Computed values

orthorhombic CN in Pnnm; r²SCAN; volume of the conventional unit cell 49.20 Å³; number of atoms in the cell 8
rhombohedral LuCsTe2 in R-3m; PET-OMAD-S+D3(BJ) (machine-learned potential); volume of the conventional unit cell (hexagonal axes) 417.2 Å³; number of atoms in the cell 12
rhombohedral LiKClI in R3m; PET-MAD-S 1.6+D3(BJ) (machine-learned potential); volume of the conventional unit cell (hexagonal axes) 335.2 Å³; number of formula units Z 3
rock-salt PbSe; PET-MAD-S 1.6 (machine-learned potential); volume of the conventional unit cell (8 atoms) 236.7 Å³; volume per atom 29.59 Å³
tetragonal ZrHfCSi in P4/mmm; r²SCAN; volume of the conventional unit cell (Z = 1) 64.28 Å³
tetragonal SnTiHfSiO8 in I-4m2; PBE+U; volume of the conventional unit cell 284.1 Å³; number of formula units Z 2
triclinic Rb10MnGa3Al6O24H4 in P1; r2SCAN+rVV10; volume of the conventional unit cell (48 atoms) 713.8 Å³
tetragonal AlIn3Sb4 in P-4m2; r2SCAN+D4+SOC; volume of the conventional unit cell (8 atoms) 266.1 Å³
tetragonal GaPd6Mg in P4/mmm; vdW-DF2; volume of the conventional unit cell (Z = 1) 134.9 Å³
ZnP2 in Pna21; PET-MAD-S 1.6 (machine-learned potential); volume of the conventional unit cell 236.3 Å³; number of formula units Z 4
triclinic Ta4Ti4Sc17C21 in P-1; r²SCAN; volume of the conventional unit cell (46 atoms) 612.3 Å³; volume per atom 13.31 Å³
monoclinic NbTaS4 in P2/m; r2SCAN+rVV10; volume of the conventional unit cell 119.9 Å³; number of formula units Z 1
hexagonal Zn3NiZr2 in P6_3/mmc; r²SCAN; volume of the conventional unit cell (12 atoms) 187.8 Å³; volume per atom 15.65 Å³
orthorhombic CdSrBaAs2 in Cmc2_1; PBEsol; volume of the conventional unit cell (Z = 4) 588.4 Å³; volume per atom 29.42 Å³
tetragonal Ca2Rb2AsSb in P4mm; vdW-DF2; volume of the conventional unit cell (6 atoms) 239.3 Å³
rhombohedral Hg2Cd3S4Se in R3m; PBE; volume of the conventional unit cell (hexagonal axes) 815.5 Å³; number of atoms in the cell 30; volume per atom 27.18 Å³
Ta2MoSe8 in Cmmm; vdW-DF-cx; volume of the conventional unit cell (Z = 2) 647.8 Å³
rhombohedral Cu2YLaO6 in R32; r²SCAN; volume of the conventional unit cell (hexagonal axes) 332.4 Å³; number of atoms in the cell 30
cubic SnZr3O8 in P-43m; r²SCAN; volume of the conventional unit cell (12 atoms) 134.9 Å³
monoclinic Cs3GdP2O8 in P2_1; r²SCAN; volume of the conventional unit cell (Z = 4) 1091 Å³
orthorhombic PbGeH8 in Amm2; rev-vdW-DF2; volume of the conventional unit cell (Z = 2) 208.6 Å³; volume per atom 10.43 Å³
rhombohedral NiKAsO4 in R-3; r2SCAN+rVV10; volume of the conventional unit cell (hexagonal axes, Z = 6) 606.9 Å³
tetragonal AlAgSe2 in P-4m2; PET-MAD-S 1.6 (machine-learned potential); volume of the conventional unit cell (4 atoms) 98.09 Å³
WZ GaAs; LAK; volume of the conventional unit cell (Z = 2) 95.74 Å³; volume per atom 23.94 Å³